DFT results

## orthorhombic ErNiB4 in #55, (010) facet, 2 B termination above Er
r2SCAN results
mean in-plane tensile surface stress: 2.3 N/m

## orthorhombic HfIrAl in #62
r2SCAN results
colour parameter L*: 75
a* value: 3
CIELAB yellow-blue coordinate b*: 1
CIE 1976 a,b chroma: 3

## rhombohedral Ag3BiSe3 in #148
r²SCAN shifted to the HSE06 gap with spin–orbit coupling results
calculated optical absorption onset relative to Eg: 0.10 eV
direct optical absorption onset E_onset at 10 μm⁻¹: 1.35 eV
589 nm absorption coefficient due to k-conserving transitions: 53 per μm
ideal solar cell efficiency for a 0.5 μm thick absorber with direct absorption only: 29.5 %

## trigonal BaEu2I6 in #162
r²SCAN+rVV10 results
conduction-band effective mass parallel to the ab plane: 0.59 m_e
electron m* (∥ c): 1.0 m_e

## Na32Mn7TiO32 in P1
r²SCAN+U results
E_f: -1.81 eV per atom

## trigonal HfZrPtSe6 in #156, biaxially strained by +0.5% in the (0001) plane
LDA results
cell volume per atom: 22.4 A^3/atom

## monoclinic C11H16Cl4 in #4
r²SCAN+rVV10 results
b-axis hole mass mh,b: 17 m_e
hole eff. mass (8° from c): 29 m_e

## monoclinic ZrAsO4 in #8, electrons
r²SCAN with spin–orbit coupling results
S (600 K, doping 1e+18 cm⁻³): -705 uV/K
S (600 K, doping 1e+19 cm⁻³): -507 uV/K
S (600 K, doping 1e+20 cm⁻³): -311 uV/K
S (600 K, doping 1e+21 cm⁻³): -129 uV/K

## orthorhombic HfIr2 in #65
r2SCAN results
cell volume per atom: 16.0 A^3/atom

## cubic Zn2Ge3O8 in #212
r2SCAN results
elastic shear modulus: 66.2 GPa
modulus of elasticity in tension: 175 GPa
Poisson's ratio: 0.32
mass per unit volume: 5.71 g/cm³
B: 163 GPa
elastic anisotropy (universal index): 0.96
experiment: density 5.72 g/cm³ (ordered spinel, X-ray density)

## monoclinic CaSeO3 (calcium selenite) in #14
r2SCAN results
average partial charge on calcium by Bader partitioning: 1.65 e
average partial charge on selenium by Bader partitioning: 2.03 e
average partial charge on oxygen by Bader partitioning: -1.23 e

## orthorhombic CrF3 (chromium(III) fluoride) in #62
r²SCAN+U results
Cr 3d orbital occupancy per atom: 3.8
occupied Cr 3d band centre relative to the VBM: -2.04 eV
F 2p orbital occupancy per atom: 5.6
occupied F 2p band centre relative to the VBM: -3.71 eV